Simulation summary

* ScNb4Te8 (scandium niobium telluride) [P63/mmc, #194]: r2SCAN+rVV10 states at the Fermi level 0.41 per eV per atom
* ScNiRhZn intermetallic [F-43m, #216]: DFT (r2SCAN) states at the Fermi level 0.48 per eV per atom
* Au4InAl [C2/m]: DFT (r2SCAN) states at the Fermi level 0.27 per eV per atom
* Ag14InSb [Amm2]: DFT (r2SCAN) states at the Fermi level 0.25 per eV per atom